{"compound": "Mg2SiS4", "space_group": "I-42m", "method": "DFT-HSE06", "unit cell volume [Å³]": 330.0, "number of atoms in the cell": 14, "volume per atom [Å³]": 23.57}
{"compound": "melilite-type Sr2ZnGe2OS6", "method": "r²SCANh", "unit cell volume (Z = 2) [Å³]": 552.0}
{"compound": "Pd5Cu", "space_group": "P-62m, no. 189", "method": "DFT-r2SCAN", "unit cell volume [Å³]": 86.93, "number of formula units Z": 1, "volume per atom [Å³]": 14.49}
{"compound": "NbPt3", "space_group": "P2_1/m, no. 11", "method": "revPBE+D3", "unit cell volume [Å³]": 242.9, "number of atoms in the cell": 16}
{"compound": "BaSn(BO3)2", "space_group": "R-3", "method": "DFT-r2SCAN", "unit cell volume (hexagonal axes) [Å³]": 387.6, "number of atoms in the cell": 30, "volume per atom [Å³]": 12.92}
{"compound": "LuNbO4", "space_group": "Cmmm, no. 65", "method": "DFT-PBEsol", "unit cell volume [Å³]": 152.2, "number of formula units Z": 2}
{"compound": "Lu2Ge2O7", "space_group": "C2/m, no. 12", "method": "DFT-r2SCAN", "unit cell volume [Å³]": 298.5, "number of atoms in the cell": 22}
{"compound": "FeAuZn6", "space_group": "P4/mmm, no. 123", "method": "DFT-r2SCAN", "unit cell volume (8 atoms) [Å³]": 112.1}